Computed values

According to PBEsol, orthorhombic CdCuMg2Si2TiZn2 [Amm2] has a unit-cell volume of 288.7 Å³, a number of atoms in the cell of 18 and a volume per atom of 16.04 Å³.